{"compound": "Ra2MnCl6", "space_group": "P21/c", "method": "r²SCAN+U+rVV10", "remark": "without LO-TO splitting", "highest zone-center phonon frequency [cm-1]": 244}
{"compound": "CaCu4P2", "space_group": "R-3m", "method": "r2SCAN", "remark": "without LO-TO splitting", "highest zone-center phonon frequency [cm-1]": 289}
{"compound": "NbMo2", "space_group": "Cmcm", "method": "r2SCAN", "remark": "without LO-TO splitting", "highest zone-center phonon frequency [cm-1]": 262}
{"compound": "Cs2CdO2", "space_group": "I4/mmm", "method": "PBEsol", "remark": "without LO-TO splitting", "highest zone-center phonon frequency [cm-1]": 628}